## La5Sc4Ge4 in I4/m
r2SCAN meta-GGA results
Ge 4s orbital occupancy per atom: 1.4
centroid of the occupied Ge 4s PDOS (EF = 0): -8.14 eV
Ge 4p orbital occupancy per atom: 3.2
centroid of the occupied Ge 4p PDOS (EF = 0): -1.95 eV

## K2Ru(NO)(NO2)2Cl3 in #11
r2SCAN meta-GGA results
K 3p orbital occupancy per atom: 6.0
occupied K 3p band centre relative to the VBM: -11.49 eV
Ru 4d orbital occupancy per atom: 6.3
occupied Ru 4d band centre relative to the VBM: -2.31 eV
N 2p orbital occupancy per atom: 2.6
occupied N 2p band centre relative to the VBM: -7.42 eV

## ZrTi2Bi in #63
r2SCAN meta-GGA results
Zr 4d orbital occupancy per atom: 3.2
centroid of the occupied Zr 4d PDOS (EF = 0): -2.12 eV
Ti 3d orbital occupancy per atom: 3.0
centroid of the occupied Ti 3d PDOS (EF = 0): -1.37 eV
Bi 6s orbital occupancy per atom: 1.6
centroid of the occupied Bi 6s PDOS (EF = 0): -12.13 eV

## TiTaPdCu in P4mm
r2SCAN meta-GGA results
Ti 3d orbital occupancy per atom: 2.8
centroid of the occupied Ti 3d PDOS (EF = 0): -1.99 eV
Ta 5d orbital occupancy per atom: 4.1
centroid of the occupied Ta 5d PDOS (EF = 0): -2.37 eV
Pd 4d orbital occupancy per atom: 9.3
centroid of the occupied Pd 4d PDOS (EF = 0): -3.77 eV